Computed values

| Compound | Symmetry | System | Method | Remark | Result | experimental value |
|---|---|---|---|---|---|---|
| CrMn2Na2S6 | No. 12 | - | r²SCAN + SOC | - | magnetocrystalline anisotropy constant 0.31 MJ/m³; magnetocrystalline anisotropy energy 0.14 meV per magnetic atom; anisotropy field Ba 1.4 T; κ (magnetic hardness) 1.13; theoretical (BH)_max 60 kJ/m³; spin magnetisation 0.55 T | - |
| ordered Mg0.25Cd0.25Zn0.5S | No. 121 | - | HSE06 hybrid DFT | - | calculated smallest direct gap 3.22 eV; bandgap calculated with spin–orbit coupling (SOC) 3.19 eV | - |
| hexagonal Al2BaO4 | No. 173 | Ti_Al, Wyckoff site 6c, atomic coordinates 0.15, 0.33, 0.7 | r²SCAN with HSE06 band edges | - | number of unpaired electrons (q = +1) 0.00; number of unpaired electrons (q = 0) 1; number of unpaired electrons (q = -1) 0.00 | - |
| Tl2InPaSe4 | P2/m | - | r²SCAN+rVV10 | - | calculated band gap Eg 0.0 eV | - |
| TlCO2H(001) | No. 52 | 11.7 Å thick | HISS+SOC | - | surface ionization potential (IP) 7.5 eV | - |
| Cr2Fe2Y | No. 139 | - | r2SCAN meta-GGA | - | logarithmic volume derivative of the magnetic moment 2.23; bulk modulus of elasticity 67.8 GPa | - |
| Bi15CaO48Ti12 | No. 1 | - | r²SCAN shifted to the HSE06 gap | - | calculated absorption onset relative to the band gap 0.14 eV; photon energy at which the direct absorption coefficient reaches 10 μm⁻¹ 4.13 eV; direct absorption coefficient at 589 nm 3.6 per μm; theoretical maximum power conversion efficiency of a 0.5 μm thick solar cell from direct absorption 20.9 % | - |
| NaCa2IO6 | P21/c | - | r2SCAN meta-GGA | - | ΔE(VB1–VB2) 0.00 eV | - |
| YScO3 | Pnma | - | HSE06 hybrid DFT | - | calculated smallest direct gap 6.33 eV; bandgap calculated with spin–orbit coupling (SOC) 6.33 eV | YScO3 (amorphous): band gap = 6.0 eV (film) |
| Y2Rh4PtB4 | Fmmm | - | r2SCAN meta-GGA | - | calculated band gap Eg 0.0 eV | - |
| titanium strontium oxide glass (Sr/(Ti+Sr) = 0.12) | - | - | r²SCAN+rVV10 | a learned potential made the glass | material density 4.05 g/cm3 | - |
| AuCoCu2GeRe | No. 139 | - | r2SCAN meta-GGA | - | D_calc 13.05 g/cm3; decomposition energy ΔEd (compound minus competing phases) 189 meV per atom; energy of cohesion 4.43 eV per atom; DOS at the Fermi level 0.44 per eV per atom | - |
| HSi | No. 164 | - | r²SCAN+rVV10 | - | F_vib(50 K) 133 meV per atom; F_vib(100 K) 132 meV per atom; F_vib(200 K) 124 meV per atom; F_vib(298 K) 112 meV per atom; F_vib(600 K) 46 meV per atom; F_vib(1000 K) -88 meV per atom | - |
| double perovskite O6ScSr2Ta | No. 14 | - | HSE06 hybrid DFT | - | calculated band gap Eg 5.1 eV | - |
| CoGa3La3Sn2 | No. 189 | - | r2SCAN meta-GGA | - | EFG tensor eigenvalue Vzz for Sn -21.7 ×10²¹ V/m²; EFG asymmetry parameter η at the Sn site 0.00 | - |
| RbPtO6I | P312 | - | HSE06+BSE | - | lowest bright exciton energy 3.234 eV | - |
| Al4IrNi2Ru | No. 166 | neutral Al_Ir, calculated in a cell of 32 atoms | r2SCAN meta-GGA | - | DOS within ~0.4 eV of EF 0.444 states/eV per atom | - |
| Bi2O12S3 | No. 15 | - | r²SCAN shifted to the HSE06 gap + SOC | - | long-wavelength index of refraction 1.71; high-frequency dielectric constant 2.92; index of refraction n for 589 nm light 1.74; optical anisotropy Δn in the long-wavelength limit 0.024; Δn(589 nm) 0.026; Abbe number 29 | - |
| GaMg14Sb | No. 38 | - | r2SCAN meta-GGA | - | ωp 4.79 eV; root-mean-square Fermi velocity 7.56 ×10⁵ m/s; ρ0 × λ 17.2 ×10⁻¹⁶ Ω m²; ħω_p,min 4.56 eV; largest intraband plasma frequency 4.98 eV; resistivity scaling figure of merit ρλ for the best axis 16.1 ×10⁻¹⁶ Ω m² | - |
| Cs2MnO8Zr3 | No. 160 | - | r²SCAN+U | - | density of states effective mass for electrons 6.1 mₑ; 300 K effective density of conduction-band states NC 3.8e+20 cm⁻³; energy distance to the next-lowest conduction band with the same spin orientation 0.00 eV; hole effective mass 6.3 mₑ; hole density-of-states effective mass 9.8 mₑ; effective density of states at the valence band edge at 300 K 7.7e+20 cm⁻³ | - |
| CoNi3Al4 | P4/mmm | - | r2SCAN meta-GGA | - | real part ε1 of the complex permittivity for 633 nm light -1.0; imaginary permittivity ε″ at 633 nm 8.4 | - |
| M-HoO4Ta | - | V_O, Wyckoff position 8f (0.24, 0.47, 0.21) | r²SCAN with HSE06 band edges | - | number of unpaired electrons (q = +2) 0.00; number of unpaired electrons (q = +1) 1; number of unpaired electrons (q = 0) 0.00; number of unpaired electrons (q = -1) 1 | - |
| BaBeO4Sn | No. 8 | - | r2SCAN meta-GGA | - | V/N 16 Å3/atom | - |
| S6SrU2 | No. 162 | - | r²SCAN+rVV10 | - | distance to the convex hull 72 meV per atom; energy of cohesion 5.32 eV per atom; D_calc 5.00 g/cm3; formation energy per atom including spin-orbit coupling -1.746 eV per atom | - |